Simulation summary

r2SCAN+rVV10 predicts that a cubic LuMg(100)/tetragonal TaP(001) stack has a CPD of -1.31 eV.